Simulation summary

| Crystal | Symmetry | Method | Result |
|---|---|---|---|
| magnesium titanium rhodium germanide Mg2TiRh4Ge | P4/mmm | r2SCAN | free-carrier plasma energy without interband screening 3.73 eV; smallest eigenvalue of the unscreened plasma frequency tensor 3.38 eV; lowest-energy plasmon 17.59 eV; solar absorptivity of the opaque material 47 %; visible light transmittance of a 10 nm film 21 %; width of the hyperbolic region 0.00 eV |
| strontium nickel palladium antimonide Sr2Ni3PdSb4 | P-4m2 | r2SCAN | free-carrier plasma energy without interband screening 4.02 eV; smallest eigenvalue of the unscreened plasma frequency tensor 2.95 eV; lowest-energy plasmon 14.11 eV; plasmonic quality factor −ε_1/ε_2 at 633 nm 0.41; solar absorptivity of the opaque material 44 %; visible light transmittance of a 10 nm film 48 % |